Computed values

crystal  space group  method  result
PbSi15F64  P-43m  rev-vdW-DF2  cell volume V (Z = 1) 1298 Å³
Pd5AgSe  P4/mmm  GGA-PBEsol  cell volume V 110.1 Å³; number of atoms in the cell 7